DFT (r2SCAN) run on Mg6Zn5In2Sb2O18F2 [I-4, #82] finished: cell volume V = 1603 Å³, number of formula units Z = 4, volume per atom = 11.45 Å³
DFT (r2SCAN) run on Sr4Ru2MoO12 [R-3] finished: unit-cell volume (hexagonal axes) = 725.0 Å³, number of formula units Z = 3
DFT (r2SCAN) run on Sr3Zn4Ge4 [Immm, #71] finished: volume of the unit cell = 471.9 Å³, number of formula units Z = 2
r²SCAN+rVV10 run on Hf2ZrS6 [C2/m, #12] finished: unit-cell volume = 415.4 Å³, number of atoms in the cell = 18
rMS-RPBEl run on LuNi4Sn [F-43m] finished: unit-cell volume = 334.1 Å³, number of formula units Z = 4
DFT (r2SCAN) run on YTi2Ga4 [I4/mmm, #139] finished: unit-cell volume = 247.5 Å³, number of formula units Z = 2, volume per atom = 17.68 Å³
DFT-PBEsol run on ZrMo5N6 [C2/m, #12] finished: volume of the unit cell = 243.5 Å³, number of formula units Z = 2
DFT (r2SCAN) run on CaMgCd [Imma] finished: conventional cell volume (12 atoms) = 314.0 Å³, volume per atom = 26.17 Å³
DFT (LDA) run on Ba3CdN2O [P4/mmm, #123] finished: conventional cell volume (7 atoms) = 153.7 Å³, volume per atom = 21.95 Å³
DFT (r2SCAN) run on Y3Mg3IrCu2 [P-62m] finished: volume of the conventional unit cell = 191.4 Å³, number of atoms in the cell = 9
DFT-PBEsol run on Ti2C [I41/amd, #141] finished: cell volume (12 atoms) = 156.4 Å³
DFT-PBE run on SnSb2S2Te2 [I-4m2] finished: volume of the unit cell (Z = 2) = 405.1 Å³, volume per atom = 28.94 Å³